{"formula": "Re₃Ga", "sg": "Fm3̄m, No. 225", "xc": "DFT-HSE06", "Poisson's ratio (Voigt–Reuss–Hill average)": 0.374, "longitudinal sound velocity v_l (polycrystalline) [km/s]": 4.994, "v_t (polycrystal) [km/s]": 2.242, "θ_D from the mean sound velocity [K]": 309.4}
{"formula": "Ca3SiS", "sg": "Imma", "xc": "DFT-HSE06", "theoretical VBM–CBM gap [eV]": 1.09}
{"formula": "Ta₃W", "sg": "Immm, No. 71", "case": "neutral Ta vacancy (V_Ta), under Ta-rich conditions, 4j site with fractional coordinates 0.5, 0, 0.26", "xc": "DFT-r2SCAN", "formation energy without structural relaxation [eV]": 4.06}
{"formula": "ordered Ta₁.₅Nb₁.₅W", "sg": "Imm2, No. 44", "xc": "DFT-PBEsol", "density of states within about 0.2 eV of the Fermi energy [states/eV per atom]": 1.037}
{"formula": "Na3Er3ThTe8", "sg": "R-3m", "xc": "r2SCAN+rVV10", "cell volume per atom [A^3/atom]": 32.7}
{"formula": "LaHf₂CuP₄", "sg": "Cmcm, No. 63", "xc": "DFT-r2SCAN", "elastic modulus c44 [GPa]": 48.4, "elastic modulus c55 [GPa]": 61.3, "elastic modulus c66 [GPa]": 90.5}
{"formula": "AgInCl₃Br", "sg": "P1, No. 1", "xc": "DFT-PBEsol", "ΔH_f [eV/atom]": -0.85}
{"formula": "Nd₂Fe₂O₃Se₂", "sg": "I4/mmm, No. 139", "xc": "DFT-r2SCAN", "remark": "4f levels left out; 4f moments left out", "bandgap pressure coefficient α_P [meV/GPa]": -3.7, "theoretical band-gap deformation potential dE_g/d ln V [eV]": 0.31, "theoretical dE_g^dir/d ln V [eV]": 0.27, "logarithmic volume derivative of the magnetic moment": 0.11, "hydrostatic bulk modulus [GPa]": 82.5}